DFT results

* Ni4SbAs (space group Imma): r2SCAN ε″ (interband, 0.5 eV) 78, ε″ (interband, 0.75 eV) 41, ε″ (interband, 1 eV) 30, ε″ (interband, 1.25 eV) 29, ε″ (interband, 1.5 eV) 28, ε″ (interband, 2 eV) 19
* Ag2GeO3 (space group P2_12_12_1, no. 19), neodymium substituting for silver, 4a site (0.09, 0.13, 0.62), in equilibrium with the host's decomposition products: r2SCAN with HSE06 band edges (remark: further charges may be stable) charge-state +2 formation energy (E_F at the VB maximum) 0.66 eV
* Ag3Bi3SnSe8 (space group R-3m): HSE06 calculated smallest valence-to-conduction band separation at the same k-point 1.04 eV, calculated E_gap with SO coupling 0.43 eV, calculated SOC-corrected minimum direct gap 0.96 eV
* Si0.61Al0.39O1.38N0.28 glass: r2SCAN+rVV10 (remark: a learned potential made the glass; this method failed its lab check; its conductivities tend to be low) Allen-Feldman thermal conductivity at 600 K 1.29 W/(m K)
* Y2Ir3ZnGe4 (space group P-4m2, no. 115): r2SCAN bulk modulus B 149 GPa
* SrZn2(AsO4)2 (space group P2_1/c, no. 14), zinc vacancy, at (0.43, 0.07, 0.72), Wyckoff 4e, for the growth condition that minimizes the defect's E_f: r2SCAN with HSE06 band edges (remark: further charges may be stable) defect formation energy E^f for a mid-gap Fermi level 3.07 eV
* Y3SeS2 (space group P-3m1, no. 164): r2SCAN elastic constant C11 150 GPa, elastic constant C12 51.3 GPa, elastic constant C13 78.6 GPa, elastic constant C33 125 GPa, elastic constant C44 73.8 GPa, elastic constant C14 36.3 GPa
* Ta2CrRu (space group Fm-3m, no. 225), copper substituting for ruthenium, 1 in every 8 substituted: TM density of electronic states g(E) within roughly 0.4 eV on either side of the Fermi level 0.434 states/eV per atom
* zinc-blende Si0.5Ge0.5, tin substituting for germanium neighboring hydrogen in an interstitial position, alloy in an ordered configuration: r2SCAN (remark: Sn_Ge–H_i(+1) can rearrange into a lower defect) metastable trap level E_t − E_v (0/1+) 0.31 eV
* Mg2Sc2Au2AgZn (space group P-4m2, no. 115): r2SCAN density of electronic states g(E) within roughly 0.2 eV on either side of the Fermi level 0.525 states/eV per atom
* ZnBe2Se3 (space group Cc): r2SCAN mass density 4.69 g/cm3, E_compound − E_competing phases 13 meV/atom, cohesive energy 3.67 eV atom⁻¹
* CoTa2Se5 (space group Cmcm, no. 63): r2SCAN+rVV10 total magnetic moment per atom 0.11 μB per atom
* Fm-3m Ag(111)/P4_2/mnm ZnF2(100), lattice match 2: r2SCAN+rVV10 (remark: this method failed a lab check: work of separation) ideal work of separation 0.483 J/m^2
* V2O3(SeO4)2 (space group C2/c), Nb on V's site: r2SCAN with HSE06 band edges (remark: further charges may be stable) number of unpaired electrons in the +3 charge state 1, number of unpaired electrons in the 0 charge state 0.00
* Sr2InSi (space group Amm2, no. 38): PET-OMAD-S (machine-learned potential) volume 30.8 A^3/atom
* CeH2P2O6, tantalum substituting for cerium in a sheet, 1 in every 4 substituted: PET-OMat-S+D3(BJ) (machine-learned potential) energy of substitution 1.23 eV
* Sc2Fe3Al9 (space group C2/c, no. 15): r2SCAN scandium 3d occupation number per atom 2.0, occupied Sc 3d band center relative to the Fermi level -1.85 eV, iron 3d occupation number per atom 7.0, occupied Fe 3d band center relative to the Fermi level -1.88 eV, aluminum 3p occupation number per atom 2.3, occupied Al 3p band center relative to the Fermi level -3.52 eV
* BaOsF6 (space group R-3m, no. 166): r2SCAN (remark: doubtful) hole eff. mass (directional harmonic avg.) 8.005 m_e
* BaSrAgBi (space group F-43m, no. 216): r2SCAN+rVV10 B/G 1.69, longitudinal acoustic velocity 3.01 km/s, speed of sound (transverse waves) 1.73 km/s, average sound velocity 1.92 km/s, characteristic Debye temperature Θ 176 K, minimum lattice thermal conductivity κ_min 0.34 W/(m K)
* Y3CuSiS7 (space group P6_3, no. 173), copper-on-yttrium antisite, in the growth environment that most promotes this defect: r2SCAN with HSE06 band edges charge-state -1 formation energy (E_F at the VB maximum) 2.60 eV, charge-state -2 formation energy (E_F at the VB maximum) 3.97 eV
* BaSi2O2N2 (space group Cmc21): r2SCAN (remark: elastically unstable) mass density 4.53 g/cm3
* Ti2NbIn (space group P4/mmm, no. 123): r2SCAN elastic constant C11 161 GPa, elastic constant C12 99.9 GPa, elastic constant C13 76.6 GPa, elastic constant C33 145 GPa, elastic constant C44 70.1 GPa, elastic constant C66 64.1 GPa
* Sr2SmCu2TaO8 (space group P4/mmm, no. 123): r2SCAN mean Cu spin magnetic moment including the spin polarization it induces 0.64 μB
* ordered GeSe0.25S0.75 (space group P-1, no. 2): r2SCAN+rVV10 mean onsite force constant of the germanium atoms 99 N/m, mean onsite force constant of the selenium atoms 110 N/m, mean onsite force constant of the sulfur atoms 108 N/m